First-principles data

Au8Ga2Sn in C2/m, no. 12 by r2SCAN meta-GGA => plasma frequency 6.03 eV, rms Fermi velocity 8.83 ×10⁵ m/s, resistivity times mean free path 12.8 ×10⁻¹⁶ Ω m², lowest plasma frequency 5.71 eV, highest plasma frequency 6.34 eV, resistivity times mean free path along best axis 11.2 ×10⁻¹⁶ Ω m²
Sc3Cu4Ga2 in C2/m by r2SCAN meta-GGA => plasma frequency 4.20 eV, rms Fermi velocity 4.78 ×10⁵ m/s, resistivity times mean free path 14.0 ×10⁻¹⁶ Ω m², lowest plasma frequency 3.45 eV, highest plasma frequency 4.59 eV, resistivity times mean free path along best axis 11.7 ×10⁻¹⁶ Ω m²